Simulation summary

| Crystal | Space group | Case | Functional | Remark | Result | observed |
|---|---|---|---|---|---|---|
| Cu<sub>3</sub>F<sub>6</sub>Na | Cmmm | - | r2SCAN+U | - | calculated width of the forbidden gap in the insulating spin sub-band 3.26 eV | - |
| IrPdNi2Ge2 | P4mm | - | DFT-HSE06 | - | average DOS within approximately ±0.2 eV of the Fermi level 0.267 states/eV per atom | - |
| CaP<sub>2</sub>Ru<sub>2</sub> | I4/mmm | hole transport | HSE06 with spin–orbit coupling | - | S at carrier concentration 1e+18 cm⁻³ and T = 300 K -1 μV/K; S at carrier concentration 1e+19 cm⁻³ and T = 300 K -1 μV/K; S at carrier concentration 1e+20 cm⁻³ and T = 300 K -1 μV/K; S at carrier concentration 1e+21 cm⁻³ and T = 300 K -1 μV/K | - |
| Mn<sub>4</sub>SSe<sub>3</sub> | Amm2 | fixed Zn<sub>4</sub>SSe<sub>3</sub> cell | DFT-r2SCAN | - | average distance from each atom to its closest neighbor 2.397 angstrom; average nearest-neighbor distance at the 4-coordinate Mn site 2.426 angstrom | - |
| AgHf<sub>2</sub>Ir | P4/mmm | - | DFT-HSE06 | - | bulk modulus B<sub>0</sub> 173 GPa | - |
| film of rhombohedral SrCN<sub>2</sub>(01-12) on orthorhombic FeP<sub>2</sub>(010) | - | - | r2SCAN+rVV10 | - | work of separation (WoS) 0.550 J/m^2; shortest nearest-neighbor distance across the interface 1.73 angstrom; interface dipole potential -2.27 eV | - |
| CuNb<sub>4</sub>Si | P4/mcc | - | DFT-r2SCAN | - | plasma frequency along the a axis 2.7 eV; c-axis plasma frequency 4.0 eV | - |
| YPt2Ge2 | Cmme | As substituting for Ge (4-fold site), 1 in 12 | PET-MAD-S 1.6 (machine-learned potential) | - | ΔE<sub>sub</sub> 0.20 eV | - |
| B<sub>3</sub>Ir<sub>4</sub>Zn | Pmmm | - | DFT-r2SCAN | - | wavelength of the dip in R(λ) 540 nm; reflectivity at the dip wavelength 41 % | - |
| Ni<sub>2</sub>Si<sub>2</sub>Zr | I4/mmm | - | PET-OMat-S (machine-learned potential) | - | lowest zone-center optical phonon frequency (negative if imaginary) 162.1 cm-1 | - |
| AlSc<sub>2</sub>Si<sub>2</sub> | Immm | - | MACE-MPA-0 (machine-learned potential) | - | lowest zone-center optical phonon frequency (negative if imaginary) 143.8 cm-1 | - |
| BO<sub>9</sub>Sm<sub>3</sub>W | P6<sub>3</sub> | - | DFT-r2SCAN | signs depend on the cell's orientation | piezoelectric modulus d<sub>14</sub> -3.2 pC/N; piezoelectric modulus d<sub>15</sub> 9.1 pC/N; piezoelectric modulus d<sub>31</sub> 0.7 pC/N; piezoelectric modulus d<sub>33</sub> 1.7 pC/N | - |
| YSc2N3 | P-3m1 | Zr on Sc's site, in the growth that favours it most | r2SCAN with HSE06 band edges | further charges may be stable; Its formation energy is below zero at every Fermi level, so either the crystal takes up this defect in bulk, or a competing phase that would limit it isn't listed | ΔH<sub>f</sub> (E<sub>F</sub> = E<sub>VBM</sub> + E<sub>g</sub>/2) -1.00 eV | - |
| HfTiO4 | P21 | - | DFT-r2SCAN | - | density 7.59 g/cc; E<sub>compound</sub> − E<sub>competing</sub> phases 49 meV/atom; E<sub>coh</sub> 7.25 eV/atom | HfTiO4 (Pbcn): density 7.21 g/cm³ |
| N<sub>4</sub>ZnZr<sub>8</sub> | I4/m | - | DFT-r2SCAN | - | interband ε<sub>2</sub> at 0.5 eV 46; interband ε<sub>2</sub> at 0.75 eV 39; interband ε<sub>2</sub> at 1 eV 36; interband ε<sub>2</sub> at 1.25 eV 31; interband ε<sub>2</sub> at 1.5 eV 23; interband ε<sub>2</sub> at 2 eV 18 | - |
| Ba<sub>2</sub>BrN<sub>2</sub> | C2/c | uniaxially strained by -1.6% along [100] | DFT-r2SCAN | - | average volume per atom 24.9 A^3/atom | - |